{"compound": "MnPd5", "space_group": "Cmmm", "method": "DFT-HSE06", "conventional cell volume [Å³]": 180.4, "number of formula units Z": 2}
{"compound": "Hf2N2O", "space_group": "I4/mmm", "method": "DFT-PBEsol", "remark": "doubtful", "conventional cell volume [Å³]": 170.1, "number of formula units Z": 2}
{"compound": "RuPt8", "space_group": "P4/nmm", "method": "DFT-r2SCAN", "conventional cell volume (Z = 2) [Å³]": 271.4}
{"compound": "B2Ba2ClHoO6", "space_group": "P21/m", "method": "r2SCAN+rVV10", "conventional cell volume (Z = 2) [Å³]": 375.8}